Simulation summary

Calculations on the H interstitial (Hᵢ) in orthorhombic Ge₄Se₉ [Pca2₁, #29] with r2SCAN+rVV10 with HSE06 band edges yield a zero-phonon energy for electron capture at a centre of charge 0 of 1.25 eV and a structural relaxation energy after a defect of charge 0 captures an electron of 1.09 eV.
With DFT-HSE06, we obtain for the Mg interstitial (Mgᵢ) in monoclinic HfO₂ (remark: further charges may be stable) a zero-phonon energy for hole capture at a centre of charge +1 of 5.12 eV, a relaxation energy E_rel (hole capture, initial charge +1) of 0.93 eV, an emission peak energy for radiative hole capture in charge state +1 of 4.18 eV and an emission linewidth at room temperature for hole capture by the +1 charge state of 0.63 eV.
Calculations on a N atom occupying an O lattice site (N_O) in orthorhombic Y₂WO₆ [P2₁2₁2₁, #19] (Wyckoff position 4a (0.18, 0.64, 0.82)) with r2SCAN with HSE06 band edges (remark: further charges may be stable) yield a zero-phonon energy for electron capture at a centre of charge 0 of 2.83 eV, a structural relaxation energy after a defect of charge 0 captures an electron of 1.48 eV, a mean phonon energy of the q → q − 1 electron-capture transition with q = 0 of 50 meV, a lower bound on the HR factor for electron capture at charge 0 of 29.5, a classical activation energy for non-radiative electron capture by a centre of charge 0 of 0.31 eV and a photoluminescence peak energy for radiative recombination of a conduction-band electron with the defect in charge state 0 of 1.35 eV.
Calculations on a Nb atom occupying a Mo lattice site (Nb_Mo) in hexagonal Mg₂Mo₃O₈ [P6₃mc, #186] with r2SCAN with HSE06 band edges yield a zero-phonon energy for electron capture at a centre of charge +1 of 1.16 eV and a classical activation energy for non-radiative electron capture by a centre of charge +1 of 0.15 eV.
With r2SCAN with HSE06 band edges, we obtain for a Mn atom occupying an Ir lattice site (Mn_Ir) in monoclinic BiGaIr₂S₆ [P2₁/m, #11] (2e Wyckoff site, (x, y, z) = (0.25, 0.25, 0.75)) (remark: further charges may be stable) a zero-phonon energy for electron capture at a centre of charge 0 of 1.03 eV, a structural relaxation energy after a defect of charge 0 captures an electron of 0.26 eV, a mean phonon energy of the q → q − 1 electron-capture transition with q = 0 of 29 meV and a photoluminescence peak energy for radiative recombination of a conduction-band electron with the defect in charge state 0 of 0.77 eV.
With r2SCAN with HSE06 band edges, we obtain for Dy on Cu's site in Cu2MgSiTeSe3 [Cm] (remark: further charges may be stable) a zero-phonon energy for hole capture at a centre of charge 0 of 1.13 eV, a relaxation energy E_rel (hole capture, initial charge 0) of 0.50 eV, an average phonon energy for hole capture in charge state 0 of 19 meV, a lower-bound estimate of the Huang–Rhys parameter S for hole trapping in charge state 0 of 26.1, a classical barrier for nonradiative hole capture in charge state 0 of 0.20 eV and an emission peak energy for radiative hole capture in charge state 0 of 0.63 eV.
Calculations on an Al vacancy (V_Al) in olivine-type MgAl₂S₄ (Wyckoff position 4a (0, 0, 0)) with r2SCAN with HSE06 band edges yield a zero-phonon energy for electron capture at a centre of charge -2 of 1.80 eV, a structural relaxation energy after a defect of charge -2 captures an electron of 0.49 eV, a mean phonon energy of the q → q − 1 electron-capture transition with q = -2 of 43 meV, a lower bound on the HR factor for electron capture at charge -2 of 11.4, a classical activation energy for non-radiative electron capture by a centre of charge -2 of 0.87 eV and a photoluminescence peak energy for radiative recombination of a conduction-band electron with the defect in charge state -2 of 1.31 eV.
Calculations on Zn on Se's site in Mg3ZnSe4 [P-43m] with r2SCAN+rVV10 with HSE06 band edges (remark: further charges may be stable) yield a zero-phonon energy for hole capture at a centre of charge +1 of 1.88 eV, a relaxation energy E_rel (hole capture, initial charge +1) of 0.91 eV, an emission peak energy for radiative hole capture in charge state +1 of 0.97 eV and an emission linewidth at room temperature for hole capture by the +1 charge state of 0.52 eV.